Compound & Symmetry & Case & Theory & Result & expt. \\
\hline
rhombohedral Mg$_2$Rh$_3$Al$_2$ & R$\bar{3}$m, rhombohedral & - & DFT-r2SCAN & density ρ 6.19 g/cm³; signed distance to the hull of all other phases (positive above) 166 meV/atom; cohesive energy of the solid 4.56 eV per atom; density of states at the Fermi level 0.37 per eV per atom & - \\
AsBr3Cl14 & R3 & - & r2SCAN+D4 & density ρ 2.62 g/cm³ & - \\
NaCdSb & F-43m & - & DFT-r2SCAN & density ρ 5.11 g/cm³; signed distance to the hull of all other phases (positive above) 39 meV/atom; cohesive energy of the solid 1.98 eV per atom & - \\
orthorhombic Co$_2$Pt & Cmcm, orthorhombic & - & DFT-r2SCAN & density ρ 13.94 g/cm³; signed distance to the hull of all other phases (positive above) 40 meV/atom; cohesive energy of the solid 5.13 eV per atom; density of states at the Fermi level 0.53 per eV per atom & - \\
GdPtGe2 & Immm & - & DFT-r2SCAN & density ρ 10.57 g/cm³; cohesive energy of the solid 5.29 eV per atom; density of states at the Fermi level 0.27 per eV per atom & - \\
Hf2Fe3Co3B4 & P6/mmm & no spin & DFT-r2SCAN & density ρ 10.20 g/cm³; cohesive energy of the solid 5.82 eV per atom; density of states at the Fermi level 0.86 per eV per atom & - \\
tetragonal Ta$_3$MoSe$_2$ & P4mm, tetragonal & - & r2SCAN+rVV10 & density ρ 11.78 g/cm³; cohesive energy of the solid 6.48 eV per atom; density of states at the Fermi level 0.65 per eV per atom & - \\
cubic KNaS & P$\bar{4}$3m, cubic & - & DFT-r2SCAN & density ρ 1.85 g/cm³; signed distance to the hull of all other phases (positive above) 65 meV/atom; cohesive energy of the solid 2.86 eV per atom & - \\
Li2Y4As2Te3 & Imm2 & - & DFT-PBE & density ρ 5.34 g/cm³; signed distance to the hull of all other phases (positive above) 77 meV/atom; cohesive energy of the solid 4.33 eV per atom; density of states at the Fermi level 0.26 per eV per atom & - \\
cubic LiPaN$_2$ & Fm$\bar{3}$m, cubic & - & DFT-r2SCAN & density ρ 10.28 g/cm³; signed distance to the hull of all other phases (positive above) 262 meV/atom; cohesive energy of the solid 5.73 eV per atom & - \\
perovskite barium hafnium sulfide & - & - & DFT-PBE & density ρ 5.50 g/cm³; signed distance to the hull of all other phases (positive above) -20 meV/atom; cohesive energy of the solid 5.36 eV per atom & - \\
demicheleite-(I) (bismuth sulfoiodide) & - & - & vdW-DF3-opt2 & density ρ 6.69 g/cm³; signed distance to the hull of all other phases (positive above) -19 meV/atom & density = 6.6 g/cm³ (paraelectric phase I) \\
marcasite LiO2 & Pnnm & - & DFT-r2SCAN & density ρ 2.41 g/cm³; signed distance to the hull of all other phases (positive above) 41 meV/atom; cohesive energy of the solid 3.41 eV per atom & - \\
triclinic Na$_2$Ir(OH)$_6$ & P$\bar{1}$, triclinic & - & r2SCAN+rVV10 & density ρ 4.37 g/cm³; signed distance to the hull of all other phases (positive above) 11 meV/atom; cohesive energy of the solid 3.96 eV per atom & - \\
hexagonal YMgCu & P$\bar{6}$2m, hexagonal & - & DFT-r2SCAN & density ρ 4.59 g/cm³; signed distance to the hull of all other phases (positive above) 0 meV/atom; cohesive energy of the solid 3.45 eV per atom; density of states at the Fermi level 0.77 per eV per atom & - \\
orthorhombic CsPb$_2$Ta$_3$O$_{10}$ & Amm2, orthorhombic & - & DFT-r2SCAN & density ρ 8.53 g/cm³; signed distance to the hull of all other phases (positive above) 12 meV/atom; cohesive energy of the solid 6.28 eV per atom & - \\